At the r2SCAN meta-GGA level, cubic strontium hydride fluoride (SrHF) (#216) shows a unit cell volume of 196.0 Å³ and a number of formula units Z of 4.

According to DFT-LDA, cubic LaPd2 (#227) has a volume of the conventional unit cell of 451.9 Å³, a number of atoms in the cell of 24 and a volume per atom of 18.83 Å³.

According to PET-MAD-S 1.6+D3(BJ) (machine-learned potential), rhombohedral BGaP2 (#160) has a unit cell volume (hexagonal axes, Z = 3) of 186.1 Å³.

According to r2SCAN meta-GGA, Ba2SrHfTi2O9 (Cmmm) has a cell volume V of 393.0 Å³, a number of formula units Z of 2 and a volume per atom of 13.10 Å³.

According to HISS, monoclinic AlLu2O6Sn3 (#12) has a cell volume (Z = 2) of 356.8 Å³.

According to r²SCAN+rVV10, MgCdZn3Se5 (R3m) has a conventional cell volume (hexagonal axes, 30 atoms) of 728.5 Å³.

At the r2SCAN meta-GGA level, CaSiO2 (P21) shows a volume of the conventional unit cell (Z = 20) of 1179 Å³.

According to MACE-MPA-0 (machine-learned potential), rhombohedral GeSi (#160) has a cell volume (hexagonal axes) of 652.2 Å³ and a number of formula units Z of 15.

According to DFT (PBE), orthorhombic B4NSb3 (#25) has a cell volume of 119.5 Å³ and a number of formula units Z of 1.

According to DFT (PBEsol), Ag (Im-3m) has a volume of the unit cell of 33.65 Å³, a number of atoms in the cell of 2 and a volume per atom of 16.82 Å³.

According to AM05, hcp elemental tantalum (#194) has a conventional cell volume (2 atoms) of 36.19 Å³ and a volume per atom of 18.09 Å³.

According to DFT (PBEsol), monoclinic CoH2O2 (#8) has a unit cell volume (Z = 4) of 145.1 Å³.

According to r2SCAN meta-GGA, cubic AgErNi4 (#216) has a cell volume V (24 atoms) of 328.2 Å³ and a volume per atom of 13.68 Å³.

According to PET-OMat-S (machine-learned potential), tetragonal AgAl6IrTi (#99) has a unit cell volume (9 atoms) of 168.3 Å³.

According to PBE+D3(BJ), cubic cesium cadmium tribromide has a unit-cell volume of 170.4 Å³ and a number of atoms in the cell of 5.

At the DFT (PBEsol) level, Ga2NP (R3m) shows a cell volume V (hexagonal axes) of 186.5 Å³, a number of formula units Z of 3 and a volume per atom of 15.54 Å³.

At the HSE06 hybrid DFT level, La4CoBiSb (Amm2) shows a volume of the unit cell (Z = 2) of 421.6 Å³.

At the WC level, rhombohedral Cl6CuNa2Sn (#146) shows a cell volume (hexagonal axes) of 709.2 Å³ and a number of formula units Z of 3.

According to HSEsol, triclinic Br3Cl16LiRb4Sn8Te (#1) has a conventional cell volume of 978.1 Å³ and a number of atoms in the cell of 33.

At the PET-MAD-S 1.6 (machine-learned potential) level, monoclinic GaO4Os (#14) shows a cell volume V of 124.9 Å³ and a number of atoms in the cell of 12.

At the r2SCAN meta-GGA level, monoclinic Au2Cs2K2O (#12) shows a cell volume (14 atoms) of 494.2 Å³.

At the revPBE+D3 level, delafossite copper(I) ferrite shows a unit cell volume (hexagonal axes) of 136.3 Å³ and a number of atoms in the cell of 12.

According to r2SCAN meta-GGA, cubic O8Sr6Zr (#225) has a cell volume of 1044 Å³, a number of atoms in the cell of 60 and a volume per atom of 17.40 Å³.

According to optB88-vdW, cubic CoNi3S4 (#215) has a unit cell volume of 132.2 Å³, a number of formula units Z of 1 and a volume per atom of 16.53 Å³.